Computed values

GeNF (space group Cmc21, No. 36) by r2SCAN and r2SCAN+rVV10 => ω_LO,max 944 cm⁻¹
Ca6RuO8 (space group Fm-3m, No. 225) by PBEsol+U => ω_LO,max 583 cm⁻¹
RbNbB2O6 (space group Pmn21, No. 31) by r2SCAN => ω_LO,max 1529 cm⁻¹
NaMg4V3O12 (space group I-42d, No. 122) by r2SCAN => ω_LO,max 937 cm⁻¹
CaBiCuSe3 (space group P21/m, No. 11) by r2SCAN and r2SCAN+rVV10 => ω_LO,max 214 cm⁻¹
Ca2ZrO4 (space group Pbam) by r2SCAN => ω_LO,max 658 cm⁻¹
LaTiNbO6 (space group C2, No. 5) by r2SCAN => ω_LO,max 799 cm⁻¹
Sr3Ga3N5 (space group P-1, No. 2) by r2SCAN => ω_LO,max 717 cm⁻¹
LiSr3As2H (space group Pnma, No. 62) by r2SCAN => ω_LO,max 918 cm⁻¹
ZnHfN2 (space group P3m1, No. 156) by r2SCAN => ω_LO,max 751 cm⁻¹
LaIrSbO6 (space group P312, No. 149) by PBEsol+U => ω_LO,max 664 cm⁻¹
BaY(PO4)2 (space group C2/m, No. 12) by r2SCAN and HSE06 => ω_LO,max 1186 cm⁻¹
LiGa(SeO3)2 (space group I-42d, No. 122) by r2SCAN => ω_LO,max 856 cm⁻¹
LaZn2PN4 (space group I-42m) by r2SCAN => ω_LO,max 954 cm⁻¹